Calculations on PdPbBr6 in R-3m with rev-vdW-DF2 yield a unit cell volume (hexagonal axes) of 778.3 Å³ and a number of atoms in the cell of 24.
With PBE, we obtain for ferroelectric orthorhombic HfO2 a cell volume of 136.7 Å³ and a number of atoms in the cell of 12.
With GFN1-xTB (tight binding), we obtain for Ga5AlAs6 in Cm a unit-cell volume of 567.7 Å³ and a number of formula units Z of 2.
Calculations on tetragonal SnCo2Hf2 in P4/mbm with PBE yield a cell volume (Z = 2) of 167.1 Å³.
With HSE06, we obtain for cubic ZrO2 in Fm-3m a unit cell volume (Z = 4) of 130.3 Å³.
Calculations on triclinic C10H6Te2 in P-1 with r2SCAN+rVV10 yield a unit-cell volume (Z = 2) of 450.0 Å³.
Calculations on MoFeSi in Pnma with r2SCAN+rVV10 yield a unit cell volume (12 atoms) of 155.5 Å³.
With r2SCAN+rVV10, we obtain for C7H5N3OS in P21/c a unit cell volume of 740.5 Å³ and a number of formula units Z of 4.
Calculations on Ca2MgIr2Sn3 in Cm with r2SCAN yield a unit cell volume (Z = 2) of 355.5 Å³.
Calculations on Zr2Ni in I4/mcm with r2SCAN yield a unit cell volume (12 atoms) of 219.5 Å³ and a volume per atom of 18.29 Å³.
Calculations on tetragonal SnZn2S4 in I-4 with WC yield a volume of the conventional unit cell of 302.3 Å³, a number of atoms in the cell of 14 and a volume per atom of 21.59 Å³.
Calculations on Cr3Pt in P63/mmc with PBEsol yield a conventional cell volume of 98.40 Å³ and a number of formula units Z of 2.
Calculations on orthorhombic Ni2GeSi in Pmn21 with PBE yield a cell volume V (8 atoms) of 103.8 Å³.
With r2SCAN+rVV10, we obtain for rhombohedral Al6Ni in R-3 a volume of the conventional unit cell (hexagonal axes, Z = 3) of 308.0 Å³ and a volume per atom of 14.66 Å³.
With r2SCAN+rVV10, we obtain for orthorhombic Pb2SeS in Amm2 a conventional cell volume (8 atoms) of 217.0 Å³.
With PBEsol, we obtain for cubic Hg3BeTe4 in P-43m a conventional cell volume (Z = 1) of 247.0 Å³.
Calculations on tetragonal RbCs3N6Br2 in P4 with SCAN+rVV10 yield a unit cell volume of 310.2 Å³ and a number of atoms in the cell of 12.
With PET-OMat-S (machine-learned potential), we obtain for rhombohedral Ga2IrBa in R-3m a unit cell volume (hexagonal axes) of 290.1 Å³, a number of atoms in the cell of 12 and a volume per atom of 24.17 Å³.
Calculations on monoclinic SbAsSSe2 in C2/m with rVV10 yield a volume of the conventional unit cell of 506.2 Å³ and a number of atoms in the cell of 20.
With r2SCAN, we obtain for trigonal Al10MoW in P312 a conventional cell volume of 181.4 Å³ and a number of formula units Z of 1.
Calculations on rhombohedral InB4N5 in R3m with PBEsol yield a cell volume V (hexagonal axes, 30 atoms) of 225.6 Å³.
Calculations on orthorhombic Cu2GeSe2Te in Imm2 with PBEsol yield a unit-cell volume (Z = 2) of 272.2 Å³.
Calculations on SrGaO(BO3) in P-6 with r2SCAN yield a unit cell volume (Z = 1) of 82.67 Å³ and a volume per atom of 11.81 Å³.
With PBE, we obtain for hexagonal AuMgSb in P63mc a unit cell volume (6 atoms) of 140.2 Å³.